Q: What does PET-OMAD-S (machine-learned potential) give for RbW (space group Pm-3m) (remark: doubtful: the cell and its end members may not have kept one structure)?
A: The energy of mixing from Rb and W in the Im-3m structure is 3583 meV/atom.